First-principles data

| Crystal | Space group | Functional | Vzz(Sr) [×10²¹ V/m²] | Strontium electric field gradient (EFG) asymmetry parameter | Size of the Sr NMR quadrupolar coupling CQ [MHz] | Frequency of the uppermost Sr NQR line [MHz] | Vzz(Mg) [×10²¹ V/m²] | Magnesium electric field gradient (EFG) asymmetry parameter |
|---|---|---|---|---|---|---|---|---|
| SrMgCu₂Ge₂ | P-3m1 | r2SCAN | -1.28 | 0.00 | 9.43 | 1.57 | 0.49 | 0.00 |